Simulation summary

Q: What does r²SCAN give for alpha-quartz SiO2 (P3221)?
A: The total energy with respect to the P41212 structure is -6.19 meV/atom.